r2SCAN meta-GGA run on AlB2-type ZrB2, nitrogen interstitial (N_i) (remark: with the framework broken) finished: binding energy of one added N atom = -2.81 eV
r2SCAN meta-GGA run on ScRhAl5 (P4/mmm), nitrogen interstitial (N_i) finished: binding energy of one added N atom = 1.04 eV, volume that one added N atom takes up = 3.5 Å³, change of the cell's net moment with one N atom added = 0.00 μB